Within PET-OMAD-S (machine-learned potential), tetragonal tungsten silicide [No. 139] is found to have a unit cell volume of 80.27 Å³ and a number of atoms in the cell of 6.

Nb$_2$V$_4$Co$_3$C$_3$ [No. 15] was studied in DFT-r2SCAN, where its volume of the conventional unit cell equals 550.6 Å³ and its number of formula units Z equals 4.

Within SevenNet-0 (machine-learned potential), TiNbSn$_2$As$_2$ [No. 99] is found to have a unit cell volume of 118.2 Å³ and a number of atoms in the cell of 6.

Within PET-OMat-S (machine-learned potential), AgAlSe2 [R-3m] is found to have a unit cell volume (hexagonal axes) of 286.3 Å³ and a number of atoms in the cell of 12.

Within DFT-PBEsol, RbLi2Bi [R-3m] is found to have a unit cell volume (hexagonal axes) of 369.6 Å³ and a number of atoms in the cell of 12.

Within DFT-HSE06, orthorhombic tridymite (silicon(IV) oxide) [No. 20] is found to have a cell volume of 374.3 Å³ and a number of formula units Z of 8.

Within r²SCAN+rVV10, Y$_2$Mn$_2$Te$_5$ [No. 194] is found to have a volume of the conventional unit cell (Z = 2) of 588.1 Å³ and a volume per atom of 32.67 Å³.

Within AM05, B19 TiPd is found to have a unit-cell volume (Z = 2) of 60.24 Å³.

ZrCoBi [F-43m] was studied in r²SCAN+rVV10, where its unit cell volume equals 234.2 Å³, its number of atoms in the cell equals 12 and its volume per atom equals 19.52 Å³.

Within DFT-PBEsol, GaAl$_2$As$_3$ [No. 119] is found to have a unit cell volume (12 atoms) of 274.2 Å³ and a volume per atom of 22.85 Å³.

Within PET-OMat-S (machine-learned potential), ZnTiSn [P63/mmc] is found to have a unit cell volume (6 atoms) of 108.6 Å³ and a volume per atom of 18.10 Å³.

RbCa$_2$O$_6$At [No. 148] was studied in PET-MAD-S 1.6 (machine-learned potential), where its cell volume V (hexagonal axes) equals 509.9 Å³ and its number of atoms in the cell equals 30.